Simulation summary

Crystal	Symmetry	System	Method	Remark	Result
Tl$_3$SbBr$_6$	P2$_1$/c	-	r²SCAN+rVV10	-	Tl 6s PDOS per atom integrated over occupied states 1.9; normalized first moment of the occupied Tl 6s projected density of states about the VBM -4.20 eV; Tl 6p PDOS per atom integrated over occupied states 0.8; Sb 5s PDOS per atom integrated over occupied states 2.0; normalized first moment of the occupied Sb 5s projected density of states about the VBM -8.07 eV; Sb 5p PDOS per atom integrated over occupied states 2.1
SrCa$_5$S$_6$	C2/m	-	r²SCAN	-	E$_f$ -2.47 eV per atom
Mo$_4$Te$_5$S$_3$	Cm	-	r²SCAN+rVV10	-	length of lattice vector a 28.08 Å; unit-cell parameter b 3.395 Å; lattice parameter c 5.838 Å; theoretical density 6.749 g cm⁻³; mean nearest-neighbour distance 2.534 Å; cell angle beta (conventional cell) 98.70 °
Cs2NpAt6	Fm-3m	-	r²SCAN+rVV10	-	largest sphere-integrated spin magnetisation 3.25 μ_B
non-crystalline Si$_{0.79}$Al$_{0.11}$B$_{0.1}$O$_{1.895}$	-	-	r²SCAN+rVV10	a learned potential made the glass; the cells have voids	⟨Z*⟩ of Al 2.62 e; ⟨Z*⟩ of B 2.25 e; ⟨Z*⟩ of O -1.61 e; ⟨Z*⟩ of Si 3.19 e
Zn$_3$Se$_2$S	Cc	Se$_{i}$	r²SCAN with HSE06 band edges	-	transition level ε(+2/+1) measured from the VBM 0.31 eV; transition level ε(+2/+1) measured down from the CBM 2.36 eV
Mg8Au3Sn2	Cmmm	-	r²SCAN	-	plasma energy ħω_p 4.12 eV; rms band velocity at the Fermi level 7.94 ×10⁵ m/s; λ × ρ$_0$ 24.0 ×10⁻¹⁶ Ω m²; ω$_p$,min 3.46 eV; maximum plasma frequency 4.44 eV; ρλ product along the best axis 20.5 ×10⁻¹⁶ Ω m²
monoclinic ZrO2	P21/c	Cl on O's site next to Si on Zr's site	PBE0	-	transition level ε(+1/−1) measured from the VBM 5.25 eV
Zn$_3$GeF$_8$	Cm	-	r²SCAN shifted to the HSE06 gap	-	long-wavelength refractive index 1.50; electronic dielectric constant 2.25; 589 nm refractive index 1.52; static electronic birefringence 0.028; 589 nm birefringence 0.031; V-number 45
La$_5$Ge$_3$S	P6$_3$/mcm	-	r²SCAN	-	net magnetic moment μ 0.10 Bohr magnetons per atom
Ag$_6$Zn$_5$	C2/m	-	r²SCAN	-	unscreened Drude plasma frequency ħω_p 7.14 eV; minimum unscreened plasma energy over polarizations 6.02 eV; ħω of the lowest plasmon 8.66 eV; localised surface plasmon Q factor (−ε$_1$/ε$_2$) for 633 nm light 1.1; solar absorptance at zero transmittance 21 %; luminous transmittance T$_{lum}$ for a 10 nm thin film 23 %
Na$_4$CuO$_3$	Cc	-	G0W0 from HSE06	-	smallest same-spin direct gap from G0W0 on top of HSE06 4.25 eV; CBM spin splitting ΔE$_{CBM}$ (G₀W₀/HSE06) 0.09 eV; G₀W₀(HSE06) fundamental gap 4.16 eV; valence band edge spin splitting (HSE06+G0W0) 0.16 eV